Simulation summary

GaAu2Mg [P63/mmc] | r2SCAN | superconducting transition temperature for μ* = 0.10 0.00 K | superconducting transition temperature for μ* = 0.16 0.00 K
MgAg4Al [Amm2] | r2SCAN | superconducting transition temperature for μ* = 0.10 0.11 K | superconducting transition temperature for μ* = 0.16 0.00 K